Computed values

Q: What does r2SCAN+D3(BJ) give for trigonal HfSe3TeTi in #156?
A: The unit-cell volume is 148.3 Å³ and the number of formula units Z is 1.

Q: What does r2SCAN+U give for Rb2CeNpO6 in Fm-3m?
A: The unit-cell volume is 651.6 Å³, the number of formula units Z is 4 and the volume per atom is 16.29 Å³.

Task: estimate the DFT-LDA result for sulvanite-type Cu3Te4V.
Answer: unit-cell volume (8 atoms) 186.9 Å³

Task: estimate the DFT (PBEsol) result for B20 GeMn.
Answer: unit-cell volume 102.5 Å³, number of formula units Z 4 and volume per atom 12.81 Å³

Task: estimate the OFR2 result for ScZr3N in Pm-3m.
Answer: unit-cell volume 93.63 Å³, number of formula units Z 1 and volume per atom 18.73 Å³

Task: estimate the r2SCAN meta-GGA result for monoclinic C25Sc6V24 in #12.
Answer: unit-cell volume (Z = 2) 1141 Å³ and volume per atom 10.37 Å³

Q: What does r2SCAN meta-GGA give for rhombohedral KLaS2 in #166?
A: The unit-cell volume (hexagonal axes, Z = 3) is 350.1 Å³ and the volume per atom is 29.17 Å³.

Task: estimate the PET-OMat-S (machine-learned potential) result for cotunnite F2Sr.
Answer: unit-cell volume 184.8 Å³ and number of formula units Z 4

Task: estimate the r2SCAN meta-GGA result for hexagonal B2CTi2 in #194.
Answer: unit-cell volume 91.90 Å³, number of formula units Z 2 and volume per atom 9.190 Å³

Task: estimate the revPBE+D3 result for rock salt CZr in #225.
Answer: unit-cell volume 101.0 Å³ and number of formula units Z 4

Q: What does r2SCAN+rVV10 give for triclinic C8H7N3O4 in #2?
A: The unit-cell volume is 406.6 Å³ and the number of formula units Z is 2.

Task: estimate the r2SCAN meta-GGA result for tetragonal Ba3In2O4S2 in #139.
Answer: unit-cell volume 442.8 Å³, number of atoms in the cell 22 and volume per atom 20.13 Å³

Task: estimate the r2SCAN meta-GGA result for Mg2HgZnS4 in P3m1.
Answer: unit-cell volume 181.3 Å³ and number of formula units Z 1

Q: What does optB88-vdW give for cubic Cu2NiSn in #225?
A: The unit-cell volume (Z = 4) is 224.9 Å³.

Q: What does PET-OMat-S (machine-learned potential) give for orthorhombic Cu3NbRu3Ta2Ti3 in #35?
A: The unit-cell volume is 361.2 Å³ and the number of atoms in the cell is 24.

Task: estimate the r2SCAN meta-GGA result for L12 Ni3Si.
Answer: unit-cell volume 41.52 Å³ and number of formula units Z 1

Task: estimate the MACE-MPA-0 (machine-learned potential) result for monoclinic GaInO4Si in #12.
Answer: unit-cell volume 415.4 Å³ and number of atoms in the cell 28

Q: What does DFT-LDA give for MgZn3O4 in Amm2?
A: The unit-cell volume (16 atoms) is 193.5 Å³.

Task: estimate the MACE-MPA-0 (machine-learned potential) result for La2Cu4GeP3 in P-4m2.
Answer: unit-cell volume (10 atoms) 172.2 Å³ and volume per atom 17.22 Å³

Q: What does DFT (PBEsol) give for Pd?
A: The unit-cell volume (4 atoms) is 58.34 Å³ and the volume per atom is 14.59 Å³.

Q: What does DFT (PBEsol) give for orthorhombic BC3Ti6 in #38?
A: The unit-cell volume (Z = 2) is 211.9 Å³.

Task: estimate the r2SCAN meta-GGA result for monoclinic Li2Na3NbO6 in #15.
Answer: unit-cell volume (48 atoms) 589.9 Å³ and volume per atom 12.29 Å³

Q: What does DFT (PBE) give for monoclinic Ba2LaO6Ta in #12?
A: The unit-cell volume (20 atoms) is 328.8 Å³.

Q: What does r2SCAN+rVV10 give for tetragonal AlOPZn in #129?
A: The unit-cell volume is 120.7 Å³ and the number of atoms in the cell is 8.

Q: What does r2SCAN-L give for cubic HfP4Ti3 in #221?
A: The unit-cell volume (8 atoms) is 129.9 Å³.

Q: What does LAK give for PbSn in Pmma?
A: The unit-cell volume (4 atoms) is 169.4 Å³ and the volume per atom is 42.35 Å³.

Task: estimate the r2SCAN meta-GGA result for cubic Hg2Ir2O7 in #227.
Answer: unit-cell volume 1064 Å³, number of atoms in the cell 88 and volume per atom 12.09 Å³

Q: What does MACE-MPA-0 (machine-learned potential) give for monoclinic Se5TaV in #6?
A: The unit-cell volume is 218.8 Å³ and the number of atoms in the cell is 7.

Task: estimate the MACE-MPA-0 (machine-learned potential) result for HfO2 in P42/nmc.
Answer: unit-cell volume 67.51 Å³ and number of atoms in the cell 6

Q: What does PBE+D3(BJ) give for trigonal S4TaZr in #164?
A: The unit-cell volume is 481.3 Å³, the number of formula units Z is 4 and the volume per atom is 20.06 Å³.

Task: estimate the MS-PBEl result for Ta5Nb in P4/mmm.
Answer: unit-cell volume (Z = 1) 106.6 Å³

Q: What does optB88-vdW give for rhombohedral Ag2AlSr in #166?
A: The unit-cell volume (hexagonal axes, 12 atoms) is 298.4 Å³ and the volume per atom is 24.87 Å³.